First-principles data

Q: What does r2SCAN+rVV10 give for orthorhombic Pu2OBr8 (space group Immm, orthorhombic)?
A: The net spin moment is 0.00 Bohr magnetons per atom.

Q: What does r2SCAN meta-GGA give for tetragonal FeNi5Sb (space group P4/mmm, tetragonal)?
A: The mean Bader effective charge Q_B of Fe is 0.54 e, the mean Bader effective charge Q_B of Ni is -0.15 e and the mean Bader effective charge Q_B of Sb is 0.19 e.